{"formula": "CsO12Se2Ta3", "sg": "#164", "xc": "BEEF-vdW", "computed energy gap [eV]": 2.68}
{"formula": "CaO3Zr", "sg": "#140", "case": "constrained to the SrZrO3 lattice", "xc": "HSE06 hybrid DFT", "computed energy gap [eV]": 5.33}